Simulation summary

| Crystal | Space group | Case | Functional | Remark | Result |
|---|---|---|---|---|---|
| monoclinic Zn5MgS2Se4 | Cm | - | DFT-PBEsol | - | hole eff. mass (directional harmonic avg.) 0.330 m0 |
| monoclinic Ru6Ta5Zr | P2/m | - | DFT (r2SCAN) | - | volume per atom 15.9 Å³ per atom |
| monoclinic Sr6GeN2 | C2/m | (010) facet, film 10.5 angstroms in thickness | DFT (r2SCAN) | - | mean NN distance 2.571 Å; film thickness t from the outermost nuclear positions 8.275 Å; shortest interatomic distance 2.394 Å |
| monoclinic SI2O6 | C2/c | hydrogen in an interstitial position, reservoirs: phases into which the host would decompose | r2SCAN+rVV10 with HSE06 band edges | - | defect formation energy of the +1 charge state for E_F at the valence band edge -0.44 eV; defect formation energy of the 0 charge state for E_F at the valence band edge 1.75 eV; defect formation energy of the -1 charge state for E_F at the valence band edge 3.41 eV |
| GdMo5O8 | P21/c | - | r2SCAN+U | - | convex hull distance ΔE_hull 200 meV/atom; ρ 7.15 g/cm^3 |
| CeNiPuO6 | P-31c | - | r2SCAN+U | - | convex hull distance ΔE_hull 164 meV/atom; ρ 7.45 g/cm^3 |
| Y3Tl | Pm-3m | -0.75% biaxial strain in the (111) plane | DFT (r2SCAN) | - | lowest Γ-point phonon frequency excluding acoustic modes (imaginary reported as negative) 81.34 1/cm |
| Pm-3m TbHg(110) on Ia-3 Pr2O3(110) | - | - | r2SCAN+rVV10 with HSE06 band edges | this method failed a lab check: a barrier's change between two metals on one substrate; 4f levels left out | n-SBH 0.609 eV; p-SBH 4.44 eV |
| orthorhombic Mg2PN3 | Cmc21 | substitutional lithium on the magnesium site | r2SCAN with HSE06 band edges | further charges may be stable | no. of unpaired e⁻ (charge 0) 1; no. of unpaired e⁻ (charge -1) 0.00 |
| triclinic FeAg3F8 | P1 | - | r2SCAN+U | - | convex hull distance ΔE_hull 71 meV/atom; ρ 4.47 g/cm^3 |
| trigonal TiCaTeO6 | P-31c | calculated at 600 K | DFT (r2SCAN) | - | lattice thermal conductivity κ_L 3.5 W/mK; lattice thermal conductivity κ_pure of isotopically pure material 3.6 W/mK; κ_ph with boundary scattering for 100 nm grains 2.9 W/mK; lattice component of thermal diffusivity 1.2 mm²/s; ρc_v 2.96 MJ/(m³ K); heat-capacity-weighted anharmonic phonon linewidth as a percentage of frequency 3.9 |
| triclinic PbSbF7 | P-1 | - | r2SCAN+rVV10 | - | 6s orbital population per Pb atom (occupied states) 1.9; centroid of the occupied Pb 6s PDOS (E_VBM = 0) -3.76 eV; 6p orbital population per Pb atom (occupied states) 0.6; centroid of the occupied Pb 6p PDOS (E_VBM = 0) -2.72 eV; 5s orbital population per Sb atom (occupied states) 0.6; centroid of the occupied Sb 5s PDOS (E_VBM = 0) -8.12 eV |
| Mg2MnSe3 | Imm2 | - | hybrid DFT (HSE06) | not the ground state | maximum spin magnetic moment on a single atom 4.512 μ_B |
| orthorhombic CuLa2Si | Pmm2 | - | DFT-PBEsol | - | formation energy from the elements -0.38 eV per atom |
| tetragonal Rh2CrO6 | P42/mnm | - | hybrid DFT (HSE06) | - | computed energy gap 0.00 eV |
| cubic MgDy | Pm-3m | - | DFT (r2SCAN) | - | bulk modulus K 42 GPa |
| C4H12BKO12Sr | P1 | - | r2SCAN+rVV10 | - | elastic modulus c45 0.2 GPa; elastic modulus c46 -1.3 GPa; elastic modulus c56 3.5 GPa |
| cubic Fe4CdMgO8 | F-43m | - | r2SCAN+U | - | maximum atomic magnetic moment μ_max 4.01 μ_B; saturation magnetization 0.00 T; energetic preference for ferromagnetism over the lowest-lying alternative ordering -19 meV per magnetic atom |
| Rb2GeClBr3 | Immm | - | DFT (r2SCAN) | - | computed E_g^dir 1.371 eV |
| YbHfIr2 | P4/mmm | - | DFT (r2SCAN) | - | Yb spin moment magnitude (with SOC) 0.29 μ_B; total m_s (with SOC) 0.30 μB per formula unit |
| orthorhombic Si2C3 | Imma | biaxial ε_∥ = +1.6%, (010) plane | rVV10 | - | strain energy 9.837 meV/atom; mean biaxial stress (tension positive) 8.431 GPa |
| pyrochlore Ir2Y2O7 | - | - | DFT (r2SCAN) | - | average linear thermal expansion coefficient at 100 K 3.1 ×10⁻⁶ K⁻¹; average linear thermal expansion coefficient at 200 K 5.5 ×10⁻⁶ K⁻¹; average linear thermal expansion coefficient at 300 K 6.8 ×10⁻⁶ K⁻¹; average linear thermal expansion coefficient at 400 K 7.5 ×10⁻⁶ K⁻¹; average linear thermal expansion coefficient at 500 K 7.9 ×10⁻⁶ K⁻¹; average linear thermal expansion coefficient at 700 K 8.2 ×10⁻⁶ K⁻¹ |
| cubic CaLi6I8 | Fm-3m | - | hybrid DFT (HSE06) | - | computed energy gap 5.18 eV |
| trigonal Al2InP2As | P3m1 | biaxial ε_∥ = +1.5%, (10-10) plane | DFT-PBEsol | - | strain energy 4.464 meV/atom; mean biaxial stress (tension positive) 2.079 GPa |
| Ca2ZnAs2 | Cmc21 | at 600 K | DFT (r2SCAN) | - | lattice thermal conductivity along the a axis 1.8 W/mK; lattice thermal conductivity along [010] 0.91 W/mK; lattice part of the thermal conductivity along c 1.2 W/mK |
| monoclinic AlCu5 | C2/m | - | DFT (r2SCAN) | - | elastic modulus c46 0.4 GPa |
| CaIrO3 | Cmcm | (001) surface, ending in CaO over O and, on the other side, ending in O over Ir | DFT (r2SCAN) | - | surface energy averaged over both terminations 1.69 J m⁻²; mean direction-averaged surface stress (tensile positive) -0.4 N/m |
| P42/mnm nickel fluoride (100) with a Fm-3m copper(100) overlayer | - | - | r2SCAN+rVV10 | - | shortest film–substrate distance 2.06 Å; interface dipole barrier -1.28 eV |
| monoclinic UEu2O5 | C2/c | - | DFT (r2SCAN) | - | bandgap calculated with spin–orbit coupling (SOC) 0.00 eV |
| orthorhombic MgB2C2 | Cmce | - | DFT (r2SCAN) | - | NN B–C separation 1.56 Å; NN Mg–C separation 2.25 Å; NN Mg–B separation 2.31 Å |
| orthorhombic InPd8Ni6 | Fmmm | - | DFT (r2SCAN) | - | ρ 10.78 g/cm^3; formation energy with respect to competing phases 38 meV/atom; cohesive energy 4.32 eV per atom; N(E_F) 0.65 per eV per atom |
| SnSSe (62.5% Se) | Pnma | random-alloy phase | r2SCAN+rVV10 | - | heat of mixing 3.7 meV/atom; regular-solution interaction parameter 0.031 eV per shared site; ρ 5.69 g/cm^3; volume expansion relative to Vegard's rule 0.4 % |